Calculated properties

Calculations on LuBS3 [C2/m] with PBEsol yield a volume of the conventional unit cell (20 atoms) of 338.4 Å³.
With HSEsol, we obtain for HgCd₂S₃ [Cc] a volume of the conventional unit cell (24 atoms) of 594.0 Å³ and a volume per atom of 24.75 Å³.
Calculations on CdInAlO4 [R3m] with PBEsol yield a volume of the conventional unit cell (hexagonal axes, Z = 3) of 257.8 Å³.
Calculations on tetragonal Ruddlesden-Popper Sr₃Hf₂O₇ with MACE-MPA-0+D3(BJ) (machine-learned potential) yield a volume of the conventional unit cell of 352.9 Å³ and a number of formula units Z of 2.
Calculations on Ca₃Cd₂Cu₂As₄ [P3̄m1] with PET-OMAD-S (machine-learned potential) yield a volume of the conventional unit cell of 231.6 Å³ and a number of formula units Z of 1.
Calculations on CdSn₃O₄ [P4mm] with PBE+D3(BJ) yield a volume of the conventional unit cell (8 atoms) of 141.0 Å³.
With PBEsol, we obtain for SrCaHgP₂ [Cmc2₁] a volume of the conventional unit cell (Z = 4) of 479.6 Å³.
With PBE, we obtain for RhAs₂ [Pa3̄] a volume of the conventional unit cell of 215.3 Å³, a number of formula units Z of 4 and a volume per atom of 17.94 Å³.
Calculations on β′-MgAg with LDA yield a volume of the conventional unit cell of 33.76 Å³, a number of atoms in the cell of 2 and a volume per atom of 16.88 Å³.
With PBEsol, we obtain for LaNb₂Si₂C [P4/mmm] a volume of the conventional unit cell of 103.8 Å³, a number of atoms in the cell of 6 and a volume per atom of 17.30 Å³.
With r2SCAN, we obtain for ThMgIr2H6 [R-3m] a volume of the conventional unit cell (hexagonal axes) of 288.0 Å³ and a number of atoms in the cell of 30.
With PET-OMat-S (machine-learned potential), we obtain for HfTiAg [I4mm] a volume of the conventional unit cell (6 atoms) of 114.5 Å³ and a volume per atom of 19.08 Å³.